First-principles data

When CaVO2 (R-3m, No. 166) (bands: r2scan, kelvin: 600) is calculated with r²SCAN+DMFT on the frontier bands at 600 K, the instantaneous local moment √⟨m_z²⟩ from DMFT for the frontier bands is 2.97 μ_B.